crystal & symmetry & functional & result \\
\hline
wurtzite MnO & - & PBE+U & unit cell volume 55.80 Å³; number of atoms in the cell 4; volume per atom 13.95 Å³ \\
FeAs2 & I4/mcm & LDA & unit cell volume (Z = 4) 164.8 Å³; volume per atom 13.73 Å³ \\
MgZr$_{2}$Rh & P4mm, no. 99 & PBEsol & unit cell volume 76.62 Å³; number of atoms in the cell 4; volume per atom 19.15 Å³ \\
LiHoPtSn & F$\bar{4}$3m, no. 216 & PBE & cell volume (Z = 4) 302.4 Å³; volume per atom 18.90 Å³ \\
VMoB$_{2}$ & Amm2, no. 38 & r²SCAN & unit-cell volume 77.43 Å³; number of atoms in the cell 8 \\
Ca4Ru & Pm-3m & vdW-DF3-opt2 & cell volume (Z = 1) 166.6 Å³ \\
Mn$_{2}$Ga$_{3}$ & P4/mmm, no. 123 & r²SCAN & volume of the conventional unit cell 75.50 Å³; number of formula units Z 1 \\
Zn$_{5}$Se$_{2}$Te$_{3}$ & I$\bar{4}$m2, no. 119 & PET-OMAD-S (machine-learned potential) & unit cell volume 513.8 Å³; number of atoms in the cell 20 \\
4H-SiC & - & GFN1-xTB (tight binding) & volume of the unit cell (8 atoms) 90.36 Å³ \\
Na$_{4}$Cu$_{4}$Se$_{3}$S & P$\bar{6}$m2, no. 187 & r²SCAN & cell volume V 232.2 Å³; number of formula units Z 1 \\
InGaS$_{3}$ & Cmc2$_{1}$, no. 36 & rev-vdW-DF2 & unit-cell volume (Z = 4) 452.0 Å³ \\
CaAl$_{2}$Sb & P4/mmm, no. 123 & rev-vdW-DF2 & unit cell volume (4 atoms) 90.31 Å³ \\